Computed values

| Crystal | Symmetry | System | Functional | Result |
|---|---|---|---|---|
| Sr2Ag5Ga3 | P-4m2 | - | DFT-r2SCAN | shear elastic modulus 21.4 GPa; elastic modulus (E) 57.4 GPa; Poisson's ratio 0.34; theoretical density 6.93 g/cm³; bulk modulus −V(∂P/∂V) 59.9 GPa; A_U 0.16 |
| F₅P | No. 194 | under an applied pressure of 1.5 GPa | rVV10 | lowest Γ-point phonon frequency excluding acoustic modes (imaginary reported as negative) 42.08 cm⁻¹ |